Calculated properties

SrAcTi2O6 (No. 225)
functional: DFT-r2SCAN
enthalpy of formation: -3.52 eV atom⁻¹